Simulation summary

RbDyO2 (rubidium dysprosium oxide) (R-3m), vacant O site by r2SCAN with HSE06 band edges (remark: further charges may be stable) -> FWHM at 300 K of the luminescence from hole capture by a centre of charge +1 0.53 eV
HfO2 (Pca21), O vacancy, site 4a at 0.13 0.43 0.36 by hybrid DFT (HSE06) -> FWHM at 300 K of the luminescence from hole capture by a centre of charge +1 0.67 eV
monoclinic As2Se3 (P21/c), Br on Se's site, site 4e at 0.13 0.62 0.6 by hybrid DFT (HSE06) -> FWHM at 300 K of the luminescence from hole capture by a centre of charge 0 0.38 eV
Sc11Nb3O24 (scandium niobium oxide) (P1), substitutional N impurity at the O site, at (0.59, 0.66, 0.62), Wyckoff 1a by r2SCAN with HSE06 band edges -> 300 K emission peak width (FWHM) for capture of a CBM electron by the 0 charge state 0.73 eV
YPS4 (I41/acd), substitutional Ca impurity at the Y site, at (0, 0.25, 0.38), Wyckoff 8a by r2SCAN with HSE06 band edges -> 300 K emission peak width (FWHM) for capture of a CBM electron by the 0 charge state 0.50 eV
rhombohedral BaTiO3, Cr interstitial by hybrid DFT (HSE06) -> 300 K emission peak width (FWHM) for capture of a CBM electron by the +3 charge state 0.65 eV
Zn3BeS4 (zinc beryllium sulfide) (I-42m), substitutional Er impurity at the Zn site, at (0, 0, 0), Wyckoff 2a by r2SCAN with HSE06 band edges -> FWHM at 300 K of the luminescence from hole capture by a centre of charge 0 0.30 eV
Ag2ZnSiTe4 (I-4), Si-on-Zn antisite defect by r2SCAN+rVV10 with HSE06 band edges (remark: further charges may be stable) -> 300 K emission peak width (FWHM) for capture of a CBM electron by the +2 charge state 0.24 eV
Cu2InAlS4 (I-42m), N on S's site by r2SCAN with HSE06 band edges (remark: further charges may be stable) -> 300 K emission peak width (FWHM) for capture of a CBM electron by the 0 charge state 0.24 eV
rhombohedral LiNbO3 (R3c), Ti interstitial by DD-RSH-CAM -> FWHM at 300 K of the luminescence from hole capture by a centre of charge +3 0.79 eV
Ruddlesden-Popper Sr2SnO4 (I4/mmm), substitutional Li impurity at the Sr site by r2SCAN with HSE06 band edges -> 300 K emission peak width (FWHM) for capture of a CBM electron by the 0 charge state 0.67 eV
Mg4Te3S (Pmn21), substitutional N impurity at the S site by r2SCAN+rVV10 with HSE06 band edges (remark: further charges may be stable) -> 300 K emission peak width (FWHM) for capture of a CBM electron by the 0 charge state 0.51 eV
ZnBe2S3 (Fdd2), S vacancy, site 16b at 0.02 0.42 0.62 by r2SCAN with HSE06 band edges -> 300 K emission peak width (FWHM) for capture of a CBM electron by the +2 charge state 0.53 eV
1T-HfS2 (P-3m1), substitutional Nb impurity at the Hf site by r2SCAN+rVV10 with HSE06 band edges -> FWHM at 300 K of the luminescence from hole capture by a centre of charge 0 0.32 eV
La2YRhO6 (lanthanum yttrium rhodium oxide) (P21/c), vacant Y site by r2SCAN with HSE06 band edges (remark: further charges may be stable) -> 300 K emission peak width (FWHM) for capture of a CBM electron by the -2 charge state 0.51 eV
wurtzite InP (P63mc), In self-interstitial by r2SCAN+rVV10 with HSE06 band edges -> 300 K emission peak width (FWHM) for capture of a CBM electron by the +2 charge state 0.20 eV
stibnite Sb2S3, S self-interstitial by r2SCAN+rVV10 with HSE06 band edges (remark: further charges may be stable) -> 300 K emission peak width (FWHM) for capture of a CBM electron by the +4 charge state 0.31 eV
NaErS2 (sodium erbium sulfide) (R-3m), vacant Er site by r2SCAN with HSE06 band edges (remark: further charges may be stable) -> 300 K emission peak width (FWHM) for capture of a CBM electron by the -2 charge state 0.43 eV
Sr4Bi2O9 (strontium bismuth oxide) (P21/c), substitutional N impurity at the O site, reduced coordinates (0.23, 0.54, 0.47), position 4e by r2SCAN with HSE06 band edges -> FWHM at 300 K of the luminescence from hole capture by a centre of charge -1 0.55 eV
AlN (aluminum nitride), Cr interstitial by r2SCAN with HSE06 band edges -> FWHM at 300 K of the luminescence from hole capture by a centre of charge +1 0.62 eV
Mg4CdS5 (I-4m2), N on S's site, site 4f at 0 0.5 0.65 by r2SCAN with HSE06 band edges (remark: further charges may be stable) -> 300 K emission peak width (FWHM) for capture of a CBM electron by the 0 charge state 0.52 eV
Cd(HF)(AsF6)2 (P21/c), vacant H site by r2SCAN with HSE06 band edges -> 300 K emission peak width (FWHM) for capture of a CBM electron by the 0 charge state 0.92 eV
smithsonite (ZnCO3) (R-3c), Zn self-interstitial by r2SCAN with HSE06 band edges (remark: further charges may be stable) -> FWHM at 300 K of the luminescence from hole capture by a centre of charge +1 0.81 eV
Li3BN2 (P21/c), substitutional Be impurity at the B site by r2SCAN with HSE06 band edges -> 300 K emission peak width (FWHM) for capture of a CBM electron by the 0 charge state 0.55 eV